Computed values

We ran r²SCAN+rVV10 on a two-dimensional structure of ordered GeSe0.5Te0.5 in #26 (2-layer slab) (remark: doubtful: the cells may differ in a second way, such as a distortion that only some of them made, so their differences needn't come from the stated change) and found that its cleaving energy is 0.54 J m⁻².

We ran PET-MAD-S 1.6+D3(BJ) (machine-learned potential) on a two-dimensional structure of NbS2F2 in #2 (2-layer slab) and found that its cleaving energy is 0.33 J m⁻².

When a two-dimensional structure of La2SnI2 in #164 (1 layer thick) is calculated with HSE06+D3, the cleaving energy is 0.14 J m⁻².

We ran rev-vdW-DF2 on a two-dimensional structure of TlCuSe in #129 (1 layer thick) and found that its cleaving energy is 0.38 J m⁻².

We ran r²SCAN+D3(BJ) on a two-dimensional structure of Sn3S4Se2 in #146 (2-layer slab) and found that its cleaving energy is 0.30 J m⁻².

We ran vdW-DF2 on a two-dimensional structure of LaHBr2 in #194 (1 layer thick) and found that its cleaving energy is 0.25 J m⁻².

We ran r²SCAN+D3(BJ) on a two-dimensional structure of ZrPt2Se5Te in #8 (2-layer slab) and found that its cleaving energy is 0.39 J m⁻².

We ran r²SCAN+rVV10 on a sheet of Hf2TaSe6 in R-3 (2 layers) and found that its cleaving energy is 0.35 J m⁻².

We ran r²SCAN+D3(BJ) on a two-dimensional structure of ZrS2I2 in #2 (3-layer slab) and found that its cleaving energy is 0.22 J m⁻².

When a two-dimensional structure of AuNbS3 in #11 (1 layer thick) is calculated with HSE06+D3, the cleaving energy is 0.37 J m⁻².

When a two-dimensional structure of SbAsTe3 in #62 (1 layer thick) is calculated with r²SCAN+D3(BJ), the cleaving energy is 0.37 J m⁻².

When a two-dimensional structure of Mo4ReS8Se2 in #8 (2-layer slab) is calculated with rVV10, the cleaving energy is 0.51 J m⁻².